* Sc2MgRh (Immm, No. 71): r2SCAN interband ε2 (3 eV) 14, interband ε2 (5 eV) 7.0